DFT results

We ran DFT-r2SCAN on TiVCAs [P6̄m2] and found that its interband ε2 (0.5 eV) is 56, its interband ε2 (0.75 eV) is 49, its interband ε2 (1 eV) is 46, its interband ε2 (1.25 eV) is 36, its interband ε2 (1.5 eV) is 32 and its interband ε2 (2 eV) is 17. We ran r2SCAN+U on RbCa₂CeCl₈ [P2/m] and found that its site moments (Ce) is 0.99 μB. We ran r2SCAN with HSE06 band edges on YZn3 on GaP(001) (remark: this method failed its lab check) and found that its electron barrier is 0.59 eV and its hole barrier is 1.64 eV. We ran vdW-DF-C09 on the point defect V_C⁰ in Zr₂CS MAX phase [P6₃/mmc] (32 atoms per supercell) (remark: doubtful: the average over energy may be far from the value at the Fermi level itself, and can even change the other way) and found that its density of states within about 0.4 eV of the Fermi level is 0.356 states/eV per atom. We ran DFT-r2SCAN on MgZn₆Ga₆ [Immm] and found that its electrons per atom (filled shells, Zn 3d) is 10, its band centre from the Fermi level (filled shells, Zn 3d) is -8.11 eV, its electrons per atom (filled shells, Ga 4s) is 1.5, its band centre from the Fermi level (filled shells, Ga 4s) is -6.06 eV, its electrons per atom (filled shells, Ga 4p) is 2.6 and its band centre from the Fermi level (filled shells, Ga 4p) is -3.94 eV. We ran r2SCAN+D4 on the YbCuSb₂(101) surface [P4/nmm] (d_slab = 11.7 Å) (remark: doubtful: it includes the strain energy of another functional's geometry) and found that its surface energy is 0.97 J/m². When Y₇B₃ [P2₁/m] is calculated with DFT-r2SCAN, the formation energy is -0.26 eV per atom. We ran r2SCAN with HSE06 band edges on the point defect Co_Mg in CaMg₂N₂ [P3̄m1] (at the defect's most favorable μ limit) and found that its formation energy with Fermi level in mid gap is 1.05 eV. We ran DFT-r2SCAN on SrPd(PO₄)₂ [P3̄] and found that its volume is 12.1 Å³ per atom. We ran DFT-r2SCAN on Ni₄RhZn₅ [P4/mmm] and found that its states at the Fermi level per eV per atom of its element (Ni 3d) is 0.52, its states at the Fermi level per eV per atom of its element (Rh 4d) is 0.31 and its states at the Fermi level per eV per atom of its element (Zn 3d) is 0.011. When CeMgNi₄ [F4̄3m] is calculated with DFT-r2SCAN, the mean phonon frequency is 175 cm-1, the Debye temperature of the mean phonon frequency is 337 K, the widest phonon gap is 25 cm-1, the zero point energy is 32.6 meV/atom and the isochoric specific heat at 298 K is 0.351 J/(g K). When AcPS [Pnma] is calculated with r2SCAN+rVV10, the volume is 25.3 Å³ per atom. We ran r2SCAN-L on the point defect Zn_Ta in wolframite-type GaTaO₄ (substituted fraction x = 1/4) (remark: doubtful: it includes the strain energy of another functional's geometry) and found that its substitution energy is 10.72 eV. When TiIrZn [P3̄m1] is calculated with DFT-r2SCAN, the interband ε2 (0.5 eV) is 45, the interband ε2 (0.75 eV) is 41, the interband ε2 (1 eV) is 32, the interband ε2 (1.25 eV) is 30, the interband ε2 (1.5 eV) is 32 and the interband ε2 (2 eV) is 26. When SrAl₂PtPb [I4mm] is calculated with r2SCAN+SOC, the density of states within about 0.2 eV of the Fermi level is 0.337 states/eV per atom. When Zr₄V₃CrGe₄ [C2/m] (P = 5 GPa) is calculated with optPBE-vdW, the calculated band gap is 0.00 eV.